{"compound": "CaSn4Se5", "space_group": "R-3m", "method": "DFT-r2SCAN", "volume of the unit cell (hexagonal axes, Z = 3) [Å³]": 820.5}
{"compound": "In4GaSb5", "space_group": "Imm2", "method": "DFT-PBEsol", "volume of the unit cell [Å³]": 666.9, "number of formula units Z": 2}
{"compound": "Hg2SnSiAs4", "space_group": "I-42m", "method": "HSE12s", "volume of the unit cell [Å³]": 417.4, "number of atoms in the cell": 16, "volume per atom [Å³]": 26.09}
{"compound": "rock salt MgSe", "space_group": "Fm-3m", "method": "DFT-HSE06", "volume of the unit cell [Å³]": 163.2, "number of atoms in the cell": 8}